rhombohedral Nb$_2$Zr$_2$C$_3$ (R3m, rhombohedral) was studied in r2SCAN+rVV10+SOC, where its density of states within about 0.2 eV of the Fermi level equals 0.410 states/eV per atom. Within HSE06, rhombohedral AgCd$_2$IO$_6$ (R3, rhombohedral) is found to have a computed least direct gap of 1.54 eV, a computed band gap with spin-orbit coupling of 1.41 eV and a computed least direct gap with spin-orbit coupling of 1.48 eV. In0.9375Al0.0625As0.875Sb0.125/Al0.0625Ga0.9375Sb on InAs(001) was studied in HSE06 + spin-orbit coupling, where its electron barrier from the first layer into the second equals 0.838 eV, its hole barrier from the first layer into the second equals -0.440 eV, its computed first layer's gap equals 0.254 eV and its computed second layer's gap equals 0.652 eV. Within r2SCAN, ScTi3Zn4 (P4/mmm) (remark: metallic, and in good metals electrons carry most of the heat) is found to have a bulk over shear modulus of 1.95, a longitudinal sound speed of 5.50 km/s, a transverse sound speed of 3.04 km/s, a mean sound speed of 3.38 km/s, a Debye temperature of 398 K and a minimum lattice thermal conductivity of 1.0 W/(m K).